First-principles data

Q: What does r2SCAN+rVV10 give for rhombohedral Cl2CsTl (No. 166)?
A: The unit cell volume (hexagonal axes, Z = 3) is 437.9 Å³ and the volume per atom is 36.49 Å³.

Task: estimate the MACE-MPA-0 (machine-learned potential) result for monoclinic BaBr2O2SrZn (No. 8).
Answer: unit cell volume 340.4 Å³ and number of atoms in the cell 14

Task: estimate the PET-MAD-S 1.6 (machine-learned potential) result for CaAuP (P63/mmc).
Answer: unit cell volume (Z = 2) 125.5 Å³ and volume per atom 20.92 Å³

Task: estimate the r²SCAN result for monoclinic B2Li3O6Sc (No. 5).
Answer: unit-cell volume 225.8 Å³, number of atoms in the cell 24 and volume per atom 9.410 Å³